Calculated properties

HfTiSi2C4 (P3m1, #156) by MACE-MPA-0+D3(BJ) (machine-learned potential) -> cell volume 98.43 Å³, number of atoms in the cell 8